Simulation summary

We ran DFT-PBE on AgInOS (space group P3m1, no. 156) and found that its unit cell volume is 80.73 Å³ and its number of atoms in the cell is 4. When Zr2WTa3 (space group R-3m) is calculated with DFT (r2SCAN), the unit cell volume (hexagonal axes) is 355.9 Å³ and the number of atoms in the cell is 18. When Cs2LiInCl6 (space group P-3m1) is calculated with r2SCAN+D3(BJ)-ATM, the unit cell volume is 283.1 Å³ and the number of formula units Z is 1. When Gd2S3 (space group P-4m2, no. 115) is calculated with DFT-PBE, the unit cell volume is 115.9 Å³ and the number of atoms in the cell is 5. We ran MACE-MPA-0 (machine-learned potential) on Fe2Pt (space group I4/mmm, no. 139) and found that its unit cell volume (Z = 2) is 80.26 Å³. We ran DFT (r2SCAN) on Li2HfTeO6 (space group R3) and found that its unit cell volume (hexagonal axes) is 318.0 Å³ and its number of atoms in the cell is 30. When ZrIn2Ga (space group I4/mmm, no. 139) is calculated with hybrid DFT (HSE06), the unit cell volume is 164.9 Å³ and the number of atoms in the cell is 8. We ran AM05 on beta-GeS2 (space group P21/c) (remark: it relaxed far from the starting structure) and found that its unit cell volume is 1969 Å³ and its number of atoms in the cell is 48. We ran DFT (r2SCAN) on MoRuCoSi3 (space group Pmm2, no. 25) and found that its unit cell volume (Z = 1) is 87.17 Å³. We ran DFT (r2SCAN) on Ca4HF8 (space group R-3m) and found that its unit cell volume (hexagonal axes, 78 atoms) is 980.5 Å³. We ran r2SCAN+SOC on ScGa2BN4 (space group P3m1, no. 156) and found that its unit cell volume (8 atoms) is 86.61 Å³ and its volume per atom is 10.83 Å³. When Nb3AuZn (space group P213) is calculated with DFT (r2SCAN), the unit cell volume is 338.2 Å³ and the number of atoms in the cell is 20.